Computed values

Crystal	Space group	Method	Formation energy [eV/atom]
Ca2Ni4As3P	P-4m2	r2SCAN	-0.75
Sc6Cu5In	Cmmm	r2SCAN	-0.30
Sc3Mn2Ge3	P63/mcm	r2SCAN	-0.63
NbFeP	Pnma	r2SCAN	-0.79